Formula  Space group  Functional  Result
GaZnY<sub>2</sub>  Immm  SevenNet-l3i5 (machine-learned potential)  cell volume 183.7 Å³; number of atoms in the cell 8
MnLa<sub>2</sub>BaTe<sub>5</sub>  I4/mcm  PBE  cell volume (Z = 4) 1211 Å³
InNi<sub>6</sub>W  P4/mmm  PBEsol  cell volume 95.89 Å³; number of atoms in the cell 8
aluminum oxychloride  Pmmn  PET-OMAD-S+D3(BJ) (machine-learned potential)  cell volume 86.07 Å³; number of formula units Z 2; volume per atom 14.34 Å³
Ba2PtO4  Cmmm  SevenNet-l3i5 (machine-learned potential)  cell volume (Z = 2) 283.2 Å³
ZrHf<sub>2</sub>Ge<sub>2</sub>O<sub>10</sub>  R3m  PBEsol  cell volume (hexagonal axes, Z = 3) 452.7 Å³; volume per atom 10.06 Å³
Sn<sub>2</sub>SrBa<sub>2</sub>Sb<sub>4</sub>  C2/m  r²SCAN+rVV10  cell volume (18 atoms) 633.5 Å³
Heusler SnPd<sub>2</sub>Y  -  PBEsol  cell volume (16 atoms) 299.8 Å³
Ga<sub>3</sub>Co<sub>4</sub>Mo  P4/mmm  OFR2  cell volume (Z = 1) 93.00 Å³; volume per atom 11.63 Å³
CdCaH<sub>2</sub>O<sub>2</sub>F<sub>2</sub>  Pm  SevenNet-0 (machine-learned potential)  cell volume 99.04 Å³; number of formula units Z 1
Ni2AlGe3  C2221  SevenNet-l3i5 (machine-learned potential)  cell volume (24 atoms) 356.6 Å³; volume per atom 14.86 Å³
Y2MoO3(SeO3)3  P-1  r2SCAN  cell volume 474.1 Å³; number of formula units Z 2
ordered In<sub>0.1</sub>Ga<sub>0.1</sub>Al<sub>0.8</sub>As  Cm  GFN1-xTB (tight binding)  cell volume 890.0 Å³; number of atoms in the cell 40
HfCe<sub>3</sub>O<sub>8</sub>  P4/mmm  MACE-MPA-0 (machine-learned potential)  cell volume 154.5 Å³; number of atoms in the cell 12
CuMnZr<sub>4</sub>  P4/mmm  r2SCAN  cell volume (Z = 1) 119.6 Å³
InPd<sub>2</sub>Eu<sub>2</sub>  C2/c  PBE+U  cell volume (20 atoms) 511.2 Å³; volume per atom 25.56 Å³
Zn2SeTe  P-4m2  PET-OMat-S (machine-learned potential)  cell volume 106.2 Å³; number of formula units Z 1
Ga<sub>5</sub>N<sub>2</sub>P<sub>3</sub>  R3m  PBEsol  cell volume (hexagonal axes) 492.9 Å³; number of atoms in the cell 30
GdPt2Si2  P4/nmm  r2SCAN  cell volume 173.2 Å³; number of atoms in the cell 10
Ni<sub>5</sub>Hf  Cmmm  PET-OMAD-S (machine-learned potential)  cell volume (12 atoms) 141.1 Å³
niobium pentoxide  Pmmn  r2SCAN  cell volume (Z = 2) 196.2 Å³
CrCoO<sub>3</sub>  R32  PBE  cell volume (hexagonal axes) 276.5 Å³; number of formula units Z 6
VCaNaO<sub>4</sub>  Cmcm  PBEsol  cell volume 384.7 Å³; number of formula units Z 4; volume per atom 13.74 Å³
Al<sub>3</sub>Ba<sub>3</sub>As<sub>5</sub>  R-3c  r²SCAN+rVV10  cell volume (hexagonal axes) 5766 Å³; number of formula units Z 18
Pt<sub>5</sub>Si<sub>3</sub>  Pbam  r2SCAN  cell volume 242.1 Å³; number of formula units Z 2
Ru<sub>4</sub>GdKGe<sub>4</sub>  P4/mmm  PBE  cell volume 198.1 Å³; number of atoms in the cell 10
Tl4CrI6  P4/mnc  r²SCAN+U+rVV10  cell volume 790.9 Å³; number of atoms in the cell 22
WCoP  Pnma  vdW-DF  cell volume 153.0 Å³; number of formula units Z 4; volume per atom 12.75 Å³
ZrSc<sub>2</sub>O  Cmmm  r2SCAN  cell volume (Z = 4) 285.8 Å³
dipotassium disulfide  Immm  AM05  cell volume (8 atoms) 264.7 Å³
Lu<sub>2</sub>TeH<sub>4</sub>  R-3m  PBEsol  cell volume (hexagonal axes) 258.0 Å³; number of atoms in the cell 21; volume per atom 12.28 Å³
BiMn<sub>2</sub>SrO<sub>6</sub>  I4mm  PBEsol  cell volume (Z = 2) 227.7 Å³; volume per atom 11.38 Å³